Computed values

Zr2ReIn (Fm-3m) was studied in r²SCAN, where its crystallographic density Dx equals 10.14 g cm⁻³, its energy relative to the most stable decomposition products equals 156 meV atom⁻¹, its E_coh equals 5.58 eV/atom and its density of states at the Fermi level equals 0.40 per eV per atom.

Within PET-OMAD-S (machine-learned potential), Ru4HfSi3 (Im-3m) is found to have a formation energy per atom of -0.75 eV/atom.